formula	space group	functional	result
monoclinic HoInGe2O7	C2	HSE06	volume of the unit cell 294.1 Å³; number of atoms in the cell 22; volume per atom 13.37 Å³
hexagonal YMgGe	P6_3/mmc	PBEsol	volume of the unit cell 125.9 Å³; number of formula units Z 2
hexagonal SrAlSi	P-6m2	PET-OMAD-S (machine-learned potential)	volume of the unit cell (3 atoms) 72.20 Å³
triclinic Sn2SiGe3Se12	P1	PBEsol	volume of the unit cell 492.2 Å³; number of formula units Z 1; volume per atom 27.34 Å³
monoclinic LiYbW2O8	P2/c	BLYP	volume of the unit cell (24 atoms) 310.1 Å³
trigonal LaZrPd2Sb2	P-3m1	PBEsol	volume of the unit cell (Z = 1) 131.1 Å³; volume per atom 21.85 Å³
Ti8GaSi2	C2/m	r²SCAN	volume of the unit cell (Z = 2) 354.0 Å³
triclinic Co2Fe3P6TeO24	P1	r2SCAN+U	volume of the unit cell (Z = 1) 441.0 Å³